Computed values

| compound | symmetry | system | method | remark | electronic heat capacity coefficient γ [mJ/(mol K²)] |
|---|---|---|---|---|---|
| Ti2Nb4C3 | P-3m1, trigonal | - | PBEsol+DMFT | - | 22.041 |
| Ni2AsSe2 | - | sheet, two layers, turned 180°, Se over As | PBEsol+DMFT | - | 7.280 |
| Co3Al4 | I4/mmm | - | PBEsol+DMFT | - | 44.065 |
| HfNi3 | Pm-3m, cubic | - | PBEsol+DMFT | - | 4.616 |
| Au5NiP | P4/mmm | - | PBEsol+DMFT | doubtful: differences from other cells or methods may come from unequal k-meshes, smearings or other settings | 17.990 |
| TaNbCo4 | P-3m1, trigonal | - | PBEsol+DMFT | - | 38.430 |
| SrCaNb2O6 | P4/mmm | 2 + 2 superlattice | PBEsol+DMFT | - | 8.17 |
| Nb4AlSiN2 | P-6m2, hexagonal | - | PBEsol+DMFT | - | 6.632 |
| Hf4NiSb | P4/mcc | - | PBEsol+DMFT | - | 12.984 |
| Hf6CrSn2 | P-62m, hexagonal | +2.4% isotropic strain within the (10-10) plane | PBEsol+DMFT | - | 19.926 |
| HfNiSi2 | P4/nmm, tetragonal | - | PBEsol+DMFT | - | 5.236 |
| YRhBi2 (100) | P4/nmm, tetragonal | slab thickness = 4.5 Å | PBEsol+DMFT | - | 2.032 |
| HfTi3C3Si | R3m, rhombohedral | uniaxial strain ∥ [0001]: +0.5% | PBEsol+DMFT | - | 6.296 |
| Sc2PdAg | Fm-3m | - | PBEsol+DMFT | - | 7.372 |
| PtV2Te6 | C2/m, monoclinic | - | PBEsol+DMFT | - | 30.051 |
| CoSn2 | I4/mcm | +1% uniaxial strain along [100] | PBEsol+DMFT | - | 4.692 |
| Ti3PbO | Pm-3m, cubic | - | PBEsol+DMFT | - | 46.395 |
| LaRu2Ge2 | I4/mmm | (100) surface, 6.4 Å film | PBEsol+DMFT | - | 9.440 |
| Ni9ZnP2 | P4/mmm, tetragonal | - | PBEsol+DMFT | - | 26.70 |
| Zr2Pd4ZnAl | P-3m1, trigonal | - | PBEsol+DMFT | - | 11.504 |
| VFe3 | Pm-3m, cubic | uniaxial strain ∥ [111]: +0.5% | PBEsol+DMFT | - | 47.32 |
| Hf3Ti2In | Cmmm | (010) surface, 6.6 Å film | PBEsol+DMFT | - | 39.552 |
| Hf6VAs2 (10-10) | P-62m, hexagonal | slab thickness = 6.4 Å | PBEsol+DMFT | - | 50.697 |
| CoPtSi | F-43m | (110) surface, 9.6 Å film | PBEsol+DMFT | - | 18.717 |